First-principles data

Q: What does r2SCAN give for SrPdVO$_5$ (P-1, no. 2) (at 600 K)?
A: The a-axis phonon thermal conductivity κ$_{ph}$ is 1.9 W/m-K, the κ$_{lat}$ (b axis) is 2.0 W/m-K and the c-axis phonon thermal conductivity k$_{ph}$ is 2.9 W/m-K.